According to DFT-r2SCAN, Cr$_3$GaMg$_2$S$_8$ [R$\bar{3}$m, #166] has a ΔH$_f$ of -1.18 eV atom⁻¹.

At the DFT-r2SCAN level, Ti$_3$MnSe$_6$ [R$\bar{3}$, #148] shows a ΔH$_f$ of -1.27 eV atom⁻¹.

According to DFT-PBEsol, PbNb2V2O11 [R-3m] has a ΔH$_f$ of -2.44 eV atom⁻¹.

According to DFT-r2SCAN, NaZr2TaN4 [R-3m] has a ΔH$_f$ of -1.44 eV atom⁻¹.

At the DFT-HSE06 level, Rh$_5$ScSb [P4/mmm, #123] shows a ΔH$_f$ of -0.59 eV atom⁻¹.

At the DFT-r2SCAN level, YAg2SnS4 [I-4m2] shows a ΔH$_f$ of -0.92 eV atom⁻¹.

At the DFT-r2SCAN level, ZnCuIrTi [F$\bar{4}$3m, #216] shows a ΔH$_f$ of -0.45 eV atom⁻¹.

At the DFT-HSE06 level, half-Heusler HfIrAs [F-43m] shows a ΔH$_f$ of -1.14 eV atom⁻¹.

According to DFT-r2SCAN, filled skutterudite Fe$_4$LaAs$_{12}$ has a ΔH$_f$ of -0.33 eV atom⁻¹.

At the DFT-r2SCAN level, CdNiZr [Cmcm, #63] shows a ΔH$_f$ of -0.37 eV atom⁻¹.

According to DFT-r2SCAN, Pd$_9$Te [Cmmm, #65] has a ΔH$_f$ of -0.09 eV atom⁻¹.

At the DFT-r2SCAN level, HgCdSeS [P3m1, #156] (superlattice period 3 + 3) shows a ΔH$_f$ of -0.37 eV atom⁻¹.

At the DFT-r2SCAN level, CdInO$_5$As [C2/c, #15] shows a ΔH$_f$ of -1.54 eV atom⁻¹.

According to DFT-r2SCAN, Cd$_2$SiGeO$_6$ [R$\bar{3}$, #148] (R$\bar{3}$ site ordering, fraction of unlike pairs = 100%) has a ΔH$_f$ of -1.94 eV atom⁻¹.

At the DFT (LDA) level, SnCa$_2$Se$_2$S$_2$ [Pbam, #55] shows a ΔH$_f$ of -1.46 eV atom⁻¹.

According to LAK, Hf$_2$GeSi$_2$ [P4/mbm, #127] (remark: doubtful: it includes the strain energy of another functional's geometry) has a ΔH$_f$ of -0.25 eV atom⁻¹.

At the DFT-r2SCAN level, LaEr2Si4 [Immm] shows a ΔH$_f$ of -0.83 eV atom⁻¹.

According to PBEsol+D3, Cu2SnAs2 [I-42d] has a ΔH$_f$ of 0.16 eV atom⁻¹.

At the DFT-r2SCAN level, Al$_5$AuPtLa [Imm2, #44] shows a ΔH$_f$ of -0.77 eV atom⁻¹.

According to DFT-r2SCAN, CaLa2Pd4Sb3 [P-4m2] has a ΔH$_f$ of -1.00 eV atom⁻¹.

At the PET-MAD-S 1.6 (machine-learned potential) level, K₄ZnSb₂ [R3̄m] shows a ΔH$_f$ of -0.59 eV atom⁻¹.

According to DFT-r2SCAN, InRh$_5$La$_2$B$_2$ [P4/mbm, #127] has a ΔH$_f$ of -0.71 eV atom⁻¹.

According to DFT-r2SCAN, AlNi$_2$CuTe$_4$ [I$\bar{4}$, #82] has a ΔH$_f$ of -0.21 eV atom⁻¹.

According to DFT-r2SCAN, Al$_2$YSi$_2$ [P$\bar{3}$m1, #164] has a ΔH$_f$ of -0.41 eV atom⁻¹.

At the r2SCAN+rVV10 level, Co$_2$Sb$_2$Se$_5$ [P2$_1$/m, #11] shows a ΔH$_f$ of -0.29 eV atom⁻¹.

According to r2SCAN+rVV10, SnSiS$_3$ [P2$_1$/c, #14] has a ΔH$_f$ of -0.67 eV atom⁻¹.

According to r2SCAN+rVV10, a randomly substituted solid solution of CdZnS (Cd content 37.5%) [P6$_3$mc, #186] has a ΔH$_f$ of -0.89 eV atom⁻¹.

At the r2SCAN+rVV10 level, Pa$_2$GeTe [R$\bar{3}$m, #166] shows a ΔH$_f$ of -0.67 eV atom⁻¹.

At the r2SCAN+U level, PdO2 [P-3m1] shows a ΔH$_f$ of -0.53 eV atom⁻¹.

At the DFT-r2SCAN level, CuAg3Cd2Ge2S4Se4 [C2] shows a ΔH$_f$ of -0.41 eV atom⁻¹.

According to DFT-r2SCAN, AuRh$_2$Nb$_3$ [P4/mmm, #123] has a ΔH$_f$ of -0.35 eV atom⁻¹.

According to DFT-PBEsol, MoPt2Co [Cmcm] has a ΔH$_f$ of -0.21 eV atom⁻¹.